Simulation summary

Compound  Method  Remark  per-atom formation energy [eV atom⁻¹]
a-Si-Al-Ta-O-N (cation ratio Si:Al:Ta = 62:23:15, N/(N+O) = 0.1)  DFT-r2SCAN  a learned potential made the glass  -2.708
a-Ge–Te–Se (19 at.% Ge, 11.3 at.% Te and 69.7 at.% Se)  r²SCAN+D3  a learned potential made the glass  -0.080